| Formula | Space group | Case | Functional | Remark | Result |
|---|---|---|---|---|---|
| HfTiRhAg3 | P4mm, No. 99 | - | SCAN | doubtful: it includes the strain energy of another functional's geometry | ΔH_f -0.29 eV atom⁻¹ |
| K2Hg2(SO3)Cl4 | P2_1/m, No. 11 | - | r²SCAN shifted to the HSE06 gap | - | refractive index n (λ → ∞) 1.84; clamped-ion dielectric permittivity ε(∞) 3.38; 589 nm refractive index 1.89; long-wavelength birefringence 0.205; birefringence Δn at 589 nm 0.245; Abbe value 21 |
| Ni3Ga2Te2 | R-3m, No. 166 | - | r²SCAN | - | bulk modulus K 37 GPa |
| Fe3Rh4Zn | R-3m, No. 166 | (0001) surface plane, terminated by a half-occupied layer of Zn over Rh | r²SCAN | - | electron work function 4.45 eV |
| Nb2SiTe4 | P2_1/c, No. 14 | As at the Te position (As_Te), site 4e at 0.38 0.52 0.62, in the growth that favours it most | r²SCAN+rVV10 with HSE06 band edges | - | energy of defect formation with the Fermi level at the gap centre 0.51 eV |
| Hf2Ni | I4/mcm, No. 140 | - | r²SCAN | - | net magnetization 0.00 Bohr magnetons per atom |
| KCuScF6 | C2, No. 5 | - | r²SCAN | - | energy above the convex hull 54 meV/atom; atomization energy per atom 4.73 eV atom⁻¹; density ρ 3.01 g/cm3 |
| Na3Mg2SbSe6 | C2/m, No. 12 | - | r²SCAN | - | 5s orbital population per Sb atom (occupied states) 1.5; Sb 5s-band center vs. VBM (occupied states) -9.67 eV; 5p orbital population per Sb atom (occupied states) 2.5; 4p orbital population per Se atom (occupied states) 5.0; Se 4p-band center vs. VBM (occupied states) -1.64 eV |
| MgGe3Te4 | Cm, No. 8 | - | r²SCAN+rVV10 | - | shear modulus μ 28 GPa; elastic modulus (E) 68 GPa |
| Li2SrGeS4 | I-42m, No. 121 | Mg at the Li position (Mg_Li), in the growth that favours it most | r²SCAN with HSE06 band edges | further charges may be stable | energy of defect formation with the Fermi level at the gap centre 0.38 eV |
| Cs2PaSe3 | Cmcm, No. 63 | - | r²SCAN+rVV10 | - | electron effective mass 36.00 m_0 |
| LaCoIrGe2 | I-4m2, No. 119 | - | r²SCAN | - | mean atomic volume 18.0 Å³/atom |
| Cr5O9 | P-1, No. 2 | - | HSE | - | theoretical energy gap for one spin direction 4.61 eV |
| Sr3VSi2O8 | P-3m1, No. 164 | - | r²SCAN+U | - | energy above the convex hull 4 meV/atom; density ρ 4.57 g/cm3 |
| M-type hexaferrite LaFe12O19 | - | - | r²SCAN+U | - | hole effective mass in the ab plane 9.4 m_0 |
| CrCoNi3 | P2_1/m, No. 11 | - | r²SCAN | - | Drude plasma energy ħΩ_p 2.85 eV; v_F,rms 1.91 ×10⁵ m/s; resistivity–mean free path product (ρλ) 14.3 ×10⁻¹⁶ Ω m²; minimum plasma frequency 2.43 eV; largest intraband plasma frequency 3.06 eV; ρλ along the most favorable axis 11.9 ×10⁻¹⁶ Ω m² |